| Compound | Space group | Functional | Remark | Result |
|---|---|---|---|---|
| tetragonal MgHf2Co3 | P4/mmm, no. 123 | r2SCAN | - | elastic stiffness constant C11 206 GPa; elastic stiffness constant C12 66.4 GPa; elastic stiffness constant C13 67.1 GPa; elastic stiffness constant C33 199 GPa; elastic stiffness constant C44 66.1 GPa; elastic stiffness constant C66 88.1 GPa |
| tetragonal Zr4PdSn | P4/mcc, no. 124 | r2SCAN | - | elastic stiffness constant C11 165 GPa; elastic stiffness constant C12 113 GPa; elastic stiffness constant C13 74.4 GPa; elastic stiffness constant C33 206 GPa; elastic stiffness constant C44 49.0 GPa; elastic stiffness constant C66 15.9 GPa |
| Ag2Mn3S6 | C2/m | r2SCAN | - | elastic stiffness constant C46 1.1 GPa |
| orthorhombic CaBiMn2O6 | Pmn21, no. 31 | r2SCAN+U | - | elastic stiffness constant C11 240 GPa; elastic stiffness constant C12 135 GPa; elastic stiffness constant C13 171 GPa; elastic stiffness constant C22 249 GPa; elastic stiffness constant C23 114 GPa; elastic stiffness constant C33 248 GPa |
| tetragonal Ba4Zr3S10 | I4/mmm, no. 139 | r2SCAN+rVV10 | - | elastic stiffness constant C11 146 GPa; elastic stiffness constant C12 31.5 GPa; elastic stiffness constant C13 35.8 GPa; elastic stiffness constant C33 131 GPa; elastic stiffness constant C44 26.3 GPa; elastic stiffness constant C66 31.6 GPa |
| triclinic C7H6N6O2 | P-1, no. 2 | r2SCAN+rVV10 | - | elastic stiffness constant C45 2.7 GPa; elastic stiffness constant C46 -1.1 GPa; elastic stiffness constant C56 -2.1 GPa |
| Sc3MoMn8 | P1 | r2SCAN | - | elastic stiffness constant C11 168 GPa; elastic stiffness constant C12 29.7 GPa; elastic stiffness constant C13 31.2 GPa; elastic stiffness constant C22 157 GPa; elastic stiffness constant C23 20.6 GPa; elastic stiffness constant C33 160 GPa |
| Y3Mg3CuGaAl | P-6 | r2SCAN | - | elastic stiffness constant C11 108 GPa; elastic stiffness constant C12 30.4 GPa; elastic stiffness constant C13 49.4 GPa; elastic stiffness constant C33 94.4 GPa; elastic stiffness constant C44 63.5 GPa |
| trigonal sodium scandium tetrafluoride | P31, no. 144 | r2SCAN | - | elastic stiffness constant C15 -0.6 GPa |
| Ca2BiNbO6 | Cmc21 | r2SCAN | - | elastic stiffness constant C44 27.7 GPa; elastic stiffness constant C55 27.0 GPa; elastic stiffness constant C66 9.4 GPa |
| monoclinic SbP5 | Cm, no. 8 | r2SCAN+rVV10 | - | elastic stiffness constant C46 5.7 GPa |
| tetragonal SrZnBiF | P4/nmm, no. 129 | r2SCAN | elastically unstable | elastic stiffness constant C11 104 GPa; elastic stiffness constant C12 17.2 GPa; elastic stiffness constant C13 31.9 GPa; elastic stiffness constant C33 57.7 GPa; elastic stiffness constant C44 -2.9 GPa; elastic stiffness constant C66 14.3 GPa |